Calculations on Ga on Si's site in Fe3Al2Si3 (space group P-1) (site 2i at 0.46 0.59 0.65, in the growth that favours it most) with r2SCAN with HSE06 band edges (remark: further charges may be stable) yield a defect formation enthalpy with the Fermi energy at midgap of 0.03 eV.
Calculations on TiAu3Zn5 (space group P63/mcm, No. 193) with DFT-r2SCAN yield a D(EF) of 0.28 per eV per atom.